DFT results

formula	symmetry	theory	B$_R$ (300 K, r2SCAN) [GPa]
cubic La$_3$Ga$_5$O$_{12}$	Ia$\bar{3}$d, cubic	r2SCAN, Reuss's bound at 300 K	154.7
IrSb2	P21/c	r2SCAN+rVV10, Reuss's bound at 300 K	129.3